Task: estimate the r2SCAN result for the Zr-Rh-Pt compound ZrRhPt (P6_3/mmc, no. 194).
Answer: N(E_F) with SOC 0.57 per eV per atom and cohesive energy E_c including the spin-orbit interaction 6.27 eV atom⁻¹

Q: What does r2SCAN give for copper titanium sulfide (Cu4TiS4) (I-42m, no. 121)?
A: The high-frequency relative permittivity is 9.14, the ionic part of the relative permittivity is 0.92, the RI is 3.02, the birefringence is 0.009, the below-gap reflectance is 0.253 and the high-frequency polarizability α_∞ is 27.0 Å³ per formula unit.

Q: What does r2SCAN+U give for bismuth cobalt manganese oxide (Bi2CoMnO6) (C2/c, no. 15)?
A: The stiffness coefficient c46 is -9.2 GPa.

Task: estimate the r2SCAN result for calcium palladium germanide (CaPd5Ge2) (Immm, no. 71).
Answer: real dielectric function ε_1(633 nm) -4.7 and imaginary dielectric function ε_2(633 nm) 18

Q: What does r2SCAN+SOC give for holes in AgAsO3 (R-3, no. 148) (remark: The undoped crystal's own electrons and holes change the coefficient by 10 μV/K or more up to 10¹⁹ per cm³ at 900 K, and the second set's often at heavier doping and lower temperature too. Those values hang on the gap, and on giving electrons and holes the same relaxation time. r2SCAN usually makes a gap too narrow. HSE06 gives these bands a gap of 2.17 eV)?
A: The maximum PF/τ at 300 K is 33 ×10¹⁰ W/(m K² s), the maximum PF/τ at 600 K is 55 ×10¹⁰ W/(m K² s) and the maximum PF/τ at 900 K is 59 ×10¹⁰ W/(m K² s).

Task: estimate the r2SCAN+rVV10 result for the niobium phosphide (103)/cubic zinc sulfide (110) interface, lattice match 2 (remark: this method failed a lab check: work of separation).
Answer: ideal work of separation (W_sep) 0.567 J m⁻²

Q: What does r2SCAN give for La3Cu2Sn2 (Immm)?
A: The stiffness coefficient c44 is 25.3 GPa, the stiffness coefficient c55 is 14.2 GPa and the stiffness coefficient c66 is 45.7 GPa.

Task: estimate the HSE06 result for the (10-10) surface of Sc-Pt-Sn compound Sc2Pt3Sn (P-3m1, no. 164) (thickness t = 11.9 Å).
Answer: computed energy gap 0.00 eV

Q: What does HSE06 give for the (10-11) surface of yttrium iridium oxide (Y6IrO12) (R-3, no. 148) (terminated by O over O and Y, from the bulk band edges)?
A: The surface ionization energy is 7.04 eV.

Q: What does PBEsol+D3(BJ) give for strontium aluminum oxide (Sr3Al2O6) (I4/mmm, no. 139) (under biaxial strain of -1.2% in the (100) plane)?
A: The harmonic mean of the directional hole effective masses is 1.046 m0.

Q: What does r2SCAN give for the Ca-Ag compound Ca3Ag5 (P-62m, no. 189)?
A: The cell volume per atom is 23.9 Å³/atom.

Q: What does r2SCAN give for a neutral Cr vacancy in Ru2CrSn (Fm-3m) (Cr-rich) (remark: ends as Ru on Cr's site beside a vacancy of Ru)?
A: The formation energy is 2.38 eV.

Q: What does rev-vdW-DF2 give for HoSCl (Pmmn, no. 59)?
A: The unit-cell parameter a is 4.015 angstrom, the cell length b is 5.327 angstrom, the lattice parameter c is 7.340 angstrom, the ρ is 4.917 g cm⁻³, the average nearest-neighbor distance is 2.671 angstrom and the minimum distance from S to its nearest neighbors is 2.705 angstrom.

Q: What does HSE06 give for MoAl (Fd-3m)?
A: The wavenumber of the lowest-lying optical phonon at the Brillouin zone centre (negative if imaginary) is 184.0 cm^-1.

Q: What does r2SCAN+rVV10 give for Na2BaSiS4 (I-42m)?
A: The m_e* is 0.49 m0.

Q: What does r2SCAN give for the Fe-Ru-Rh compound FeRuRh3 (P2_1/m, no. 11)?
A: The Fe 3d PDOS per atom integrated over occupied states is 6.4, the iron 3d band centre (filled states only, Fermi level at zero) is -3.51 eV, the Ru 4d PDOS per atom integrated over occupied states is 7.2, the ruthenium 4d band centre (filled states only, Fermi level at zero) is -3.06 eV, the Rh 4d PDOS per atom integrated over occupied states is 8.2 and the rhodium 4d band centre (filled states only, Fermi level at zero) is -3.03 eV.

Task: estimate the r2SCAN result for MgAu3 (Cmcm).
Answer: formation energy -0.41 eV atom⁻¹

Q: What does r2SCAN+rVV10 give for indium zirconium selenide (InZr4Se8) (R-3m, no. 166)?
A: The interband imaginary permittivity ε″ at 3 eV is 5.2 and the interband imaginary permittivity ε″ at 5 eV is 9.3.

Task: estimate the r2SCAN+rVV10 result for the nickel(001)/Zr-terminated strontium zirconate (010) interface (remark: this method failed a lab check: a work of adhesion's change between two substrates).
Answer: separation work 1.76 J m⁻², W_adh (upper limit 2 × metal surface energy) 1.76 J m⁻² and Young–Dupré contact angle 113 deg

Task: estimate the r2SCAN result for kesterite Cu2ZnGeS4 (I-4, no. 82).
Answer: electron Fröhlich parameter α_e 0.209, electron polaron binding energy 8.2 meV, electron polaron effective mass 0.20 m0, hole Fröhlich coupling constant 0.417, hole polaron stabilization energy 17 meV and average LO phonon energy 39 meV

Q: What does r2SCAN give for LaCr4Se8 (R-3m)?
A: The B_0 is 48 GPa.

Task: estimate the HSE06 result for aluminum titanium oxide (AlTiO3) (P1, no. 1).
Answer: computed energy gap 2.29 eV

Q: What does r2SCAN+rVV10 give for AlSiAsS (P3m1, no. 156)?
A: The √⟨u²⟩ per Cartesian component for Al at 0 K is 0.054 angstrom, the √⟨u²⟩ per Cartesian component for Si at 0 K is 0.051 angstrom, the √⟨u²⟩ per Cartesian component for As at 0 K is 0.044 angstrom and the √⟨u²⟩ per Cartesian component for S at 0 K is 0.053 angstrom.

Q: What does r2SCAN+rVV10 give for C12H11N3O2 (P-1, no. 2)?
A: The shear modulus is 5.4 GPa, the E-modulus is 14.3 GPa, the Poisson's coefficient ν is 0.32, the ρ is 1.47 g cm⁻³, the bulk modulus of elasticity is 11.0 GPa and the elastic anisotropy index Aᵁ is 5.9.